First-principles data

formula & symmetry & case & functional & remark & result \\
\hline
monoclinic RuPb$_{2}$F$_{8}$ & C2/m & - & r²SCAN & - & volume 16.2 Å³/atom \\
Ga3Al3P2As4 & Pmm2 & Si substituting for As (next to 1 Al and 3 Ga), 12.5% Si & r²SCAN & - & lattice constant a 3.944 Å; lattice constant b 11.85 Å; lattice constant c 5.641 Å; mean distance from the doped site to its 4 nearest neighbours 2.408 Å; change in volume per atom -0.037 % \\
trigonal TaSnMnS$_{6}$ & P3m1 & - & r2SCAN+rVV10 & - & lowest optical phonon at the zone centre (negative if imaginary) 22.06 cm⁻¹ \\
tetragonal AlPd$_{5}$Ni$_{4}$Ti$_{2}$ & P4/mmm & - & LDA & - & density 9.77 g/cm³; energy above competing phases 38 meV/atom; states at Fermi level 0.34 per eV per atom \\
monoclinic BaNpP$_{2}$O$_{8}$ & C2/c & - & r²SCAN & - & net moment 0.00 μB/atom \\
rhombohedral VCr$_{3}$MgS$_{8}$ & R3m & - & r²SCAN & - & bulk modulus 66 GPa \\
monoclinic Pu$_{2}$I$_{3}$F & C2/m & - & r2SCAN+rVV10 & - & field gradient Vzz (F) -2.94 ×10²¹ V/m²; field gradient's asymmetry (F) 0.34 \\
tetragonal RuNiZr$_{4}$ & I422 & - & r²SCAN & - & elastic constant (C11) 168 GPa; elastic constant (C12) 155 GPa; elastic constant (C13) 76.4 GPa; elastic constant (C33) 150 GPa; elastic constant (C44) 22.6 GPa; elastic constant (C66) 23.2 GPa \\
SnO$_{2}$(100) (P4$_{2}$/mnm)/La$_{2}$O$_{2}$S(01$\bar{1}$1) (P$\bar{3}$m1) junction & - & - & r2SCAN+rVV10 & - & work of separation 0.88 J/m²; shortest distance across 2.02 Å; interface dipole 1.43 eV \\
Pb3HgTe4 & P4/mmm & at 2 GPa & r²SCAN & - & lattice constant a 4.483 Å; lattice constant c 12.72 Å; density 8.656 g/cm³; mean distance to the nearest neighbour 3.142 Å; shortest distance from Hg to its first shell of neighbours 3.127 Å; longest distance from Hg to its first shell of neighbours 3.170 Å \\
monoclinic Al$_{2}$Ga$_{5}$La$_{5}$ & C2/m & - & r²SCAN & - & electrons per atom (filled shells, Ga 4p) 2.2; band centre from the Fermi level (filled shells, Ga 4p) -1.74 eV; electrons per atom (filled shells, Al 3p) 2.1; band centre from the Fermi level (filled shells, Al 3p) -2.46 eV \\
Sr5Mn3O12F & P63/m & - & r2SCAN+U & - & net moment 0.29 μB/atom \\
monoclinic La$_{4}$Sr$_{3}$O$_{9}$ & Cc & hole carriers & r2SCAN + spin-orbit coupling & - & Seebeck coefficient at 900 K (doping 1e+18 per cm³) 819 μV/K; Seebeck coefficient at 900 K (doping 1e+19 per cm³) 621 μV/K; Seebeck coefficient at 900 K (doping 1e+20 per cm³) 423 μV/K; Seebeck coefficient at 900 K (doping 1e+21 per cm³) 228 μV/K \\
B3AlP3As & Amm2 & at 3 GPa & MACE-MPA-0 (machine-learned potential) & without LO-TO splitting & top optical phonon 553 cm-1 \\
Fe5Sn & P-3m1 & - & r2SCAN + spin-orbit coupling & - & magnetic anisotropy constant 1.21 MJ/m³; magnetic anisotropy energy 0.12 meV per magnetic atom; magnetic anisotropy field 1.6 T; magnetic hardness parameter 0.64; bound on the energy product 749 kJ/m³; spin magnetisation 1.94 T \\
Pb on top of GaAs(110) & - & - & r²SCAN & - & interface energy 0.674 J/m² \\